First-principles data

Task: estimate the r2SCAN meta-GGA result for Ba2 Si3 Sn1 Zn4 (#99).
Answer: cell volume 217.7 Å³ and number of formula units Z 1